First-principles data

## Ag2Nb2S5 (space group P21/m)
r2SCAN+rVV10 results
crystal density: 5.53 g/cm3
energy above the convex hull of competing phases: 11 meV atom⁻¹
E_coh per atom: 4.78 eV atom⁻¹

## YV6Sn6 (space group P6/mmm)
r2SCAN+rVV10 results
crystal density: 7.75 g/cm3
energy above the convex hull of competing phases: -2 meV atom⁻¹
E_coh per atom: 4.51 eV atom⁻¹
total DOS at the Fermi energy: 0.31 per eV per atom

## HfVAs (space group Pnma)
r²SCAN results
crystal density: 10.43 g/cm3
energy above the convex hull of competing phases: -84 meV atom⁻¹
E_coh per atom: 5.52 eV atom⁻¹
total DOS at the Fermi energy: 0.37 per eV per atom

## monticellite (CaMgSiO4) (space group Pnma)
r²SCAN results
crystal density: 3.07 g/cm3
energy above the convex hull of competing phases: -14 meV atom⁻¹
E_coh per atom: 6.04 eV atom⁻¹
experiment: density = 3.04 g/cm³ (olivine, from X-ray cell)

## VW2N3 (space group Cm)
r²SCAN results
crystal density: 13.21 g/cm3
average nearest-neighbor distance: 2.120 Å
lattice parameter a: 7.423 Å
unit cell dimension b: 2.830 Å
c-axis length: 5.626 Å
conventional unit-cell parameter β: 101.5 deg

## Y2Co2Zn (space group Immm)
r²SCAN results
crystal density: 6.44 g/cm3
energy above the convex hull of competing phases: 55 meV atom⁻¹
E_coh per atom: 4.01 eV atom⁻¹
total DOS at the Fermi energy: 0.56 per eV per atom

## amorphous Nb35Ta24Ti16Te25 oxide
r2SCAN+rVV10 results
remark: a learned potential made the glass
mass per unit volume: 5.389 g/cm3
elastic modulus (E): 75.196 GPa
average cation coordination number: 5.208
average bond length d_avg: 1.952 Å
energy of formation from the elements: -2.558 eV atom⁻¹

## FeMo3S4 (space group P-1)
r²SCAN results
crystal density: 5.77 g/cm3
energy above the convex hull of competing phases: 24 meV atom⁻¹
E_coh per atom: 4.87 eV atom⁻¹